Calculated properties

GaTl2La3 (space group P-3m1, #164) / mBEEF / unit-cell volume: 175.4 Å³ / number of formula units Z: 1